{"compound": "titanium diarsenide", "space_group": "C2/m, No. 12", "method": "r²SCAN", "C_abs/V of a small sphere in water (400–700 nm) [μm²/μm³]": 10, "C_abs/V of a small sphere in water (700–1350 nm) [μm²/μm³]": 4.5}
{"compound": "Cs2HgI4", "space_group": "P21", "system": "neutral I vacancy (site 3 of 4), 28-atom cell", "method": "r²SCAN", "calculated widest band gap in the vicinity of the Fermi level [eV]": 1.832, "calculated electronic gap between occupied and empty levels [eV]": 0.000}
{"compound": "RaPtTeO6", "space_group": "P312", "method": "r²SCAN", "E above hull [meV atom⁻¹]": 0.0, "cohesive energy [eV per atom]": 4.47, "calculated density [g/cc]": 7.40, "formation energy E_f calculated with spin–orbit coupling (SOC) [eV per atom]": -1.530}
{"compound": "RuAgF6", "space_group": "P-31c, No. 163", "method": "GGA-PBEsol", "remark": "without LO-TO splitting", "ω_max(Γ) [cm^-1]": 656}
{"compound": "iridium(III) sulfide", "space_group": "R-3c, No. 167", "method": "r²SCAN", "average on-site IFC (Ir) [N/m]": 329, "average on-site IFC (S) [N/m]": 253}
{"compound": "SnB2O3F2", "space_group": "P31m, No. 157", "system": "In substituting for Sn", "method": "r2SCAN+rVV10 with HSE06 band edges", "ZPL energy for electron capture by the 0 charge state [eV]": 3.21, "reorganisation energy λ for electron capture by a centre of charge 0 [eV]": 1.26, "mean phonon energy E_ph for capture of an electron by the 0 charge state [meV]": 71, "lower bound on the HR factor for electron capture at charge 0": 17.7, "classical barrier for electron capture by multiphonon emission at a center of charge 0 [eV]": 0.75, "luminescence peak if a centre of charge 0 captures an electron radiatively [eV]": 1.95}
{"compound": "Ba3YN3", "space_group": "P2_1/m, No. 11", "method": "r²SCAN", "atomic volume [Å3/atom]": 23.5}
{"compound": "In2CN2O2", "space_group": "P63/mmc", "method": "r²SCAN", "compression modulus [GPa]": 148}